DFT results

compound & symmetry & functional & result \\
\hline
VCrPt₁₄ & P4/mmm, no. 123 & DFT-r2SCAN & absolute value of the spin moment μ_S at the V site (SOC included) 1.13 μ_B; absolute value of the spin moment μ_S at the Cr site (SOC included) 3.01 μ_B \\
Tl₃PaU₃S₈ & R-3m, no. 166 & r2SCAN+rVV10 & absolute value of the spin moment μ_S at the Pa site (SOC included) 0.87 μ_B; absolute value of the spin moment μ_S at the U site (SOC included) 2.36 μ_B; spin contribution to the total magnetic moment with SOC 9.56 μB per formula unit \\